First-principles data

Task: estimate the r²SCAN result for SmPd2Al3 (space group P6/mmm).
Answer: volume of the conventional unit cell (6 atoms) 106.7 Å³

Task: estimate the MACE-MPA-0 (machine-learned potential) result for sulvanite-type Cu3NbTe4.
Answer: conventional cell volume (Z = 1) 223.1 Å³

Task: estimate the r²SCAN result for SbAs3S4Te2 (space group Cm).
Answer: volume of the unit cell (Z = 2) 633.5 Å³

Q: What does r²SCAN give for Cs2Ba2SnSe (space group R-3m)?
A: The conventional cell volume (hexagonal axes, 18 atoms) is 884.3 Å³.

Q: What does r2SCAN+rVV10 give for BiSi2Se6 (space group P2_1/c)?
A: The cell volume (72 atoms) is 2064 Å³.

Q: What does PBE give for TlTaCl6 (space group P-31c)?
A: The volume of the conventional unit cell is 622.2 Å³, the number of formula units Z is 2 and the volume per atom is 38.89 Å³.

Q: What does PBEsol give for Pt5CuZn4 (space group P4/mmm)?
A: The unit cell volume (Z = 1) is 138.3 Å³ and the volume per atom is 13.83 Å³.

Task: estimate the HSE06 result for NaRbKAs (space group F-43m).
Answer: cell volume (Z = 4) 543.1 Å³

Q: What does BEEF-vdW give for Sn2TaSe4Te2 (space group C2/m)?
A: The volume of the conventional unit cell is 549.2 Å³ and the number of formula units Z is 2.

Q: What does r²SCAN give for NaFeN (space group P2_1/c)?
A: The conventional cell volume is 169.1 Å³ and the number of atoms in the cell is 12.

Task: estimate the PBEsol result for B1 LiCl.
Answer: cell volume V 129.6 Å³ and number of formula units Z 4

Q: What does PBEsol give for Co2Pt4CuAl (space group Cm)?
A: The unit cell volume (Z = 2) is 214.8 Å³.

Q: What does r²SCAN give for Cs4AgCd3F12 (space group I4/mmm)?
A: The conventional cell volume is 716.4 Å³ and the number of formula units Z is 2.

Q: What does r²SCAN give for FeAl6Ge2 (space group P-62m)?
A: The unit-cell volume (9 atoms) is 142.1 Å³.

Task: estimate the vdW-DF result for Pb2TiSnO6 (space group I4mm).
Answer: unit cell volume 312.8 Å³ and number of atoms in the cell 20

Task: estimate the r²SCAN result for LiGaH3 (space group P2_1/c).
Answer: unit cell volume 234.6 Å³, number of formula units Z 4 and volume per atom 11.73 Å³

Q: What does r²SCAN give for CaAg2 (space group Imma)?
A: The conventional cell volume is 277.3 Å³ and the number of formula units Z is 4.

Task: estimate the PBEsol result for LiSb3O4F2 (space group Amm2).
Answer: unit-cell volume 311.4 Å³, number of formula units Z 2 and volume per atom 15.57 Å³

Q: What does r²SCAN give for Ca3Zn4 (space group Immm)?
A: The volume of the conventional unit cell is 339.8 Å³ and the number of atoms in the cell is 14.

Task: estimate the r2SCAN+rVV10 result for B2AsP (space group P-4m2).
Answer: unit-cell volume 50.28 Å³, number of atoms in the cell 4 and volume per atom 12.57 Å³

Q: What does r2SCAN+rVV10 give for LaAu3 (space group Pmmn)?
A: The unit cell volume (8 atoms) is 176.0 Å³.

Q: What does PBEsol give for VAlO3 (space group P2_1/m) (remark: not the ground state)?
A: The conventional cell volume (10 atoms) is 106.8 Å³.

Task: estimate the r²SCAN result for A15 Ta.
Answer: unit cell volume (8 atoms) 148.3 Å³

Task: estimate the r2SCAN+rVV10 result for NiBBi (space group P-1).
Answer: cell volume V 794.9 Å³ and number of formula units Z 16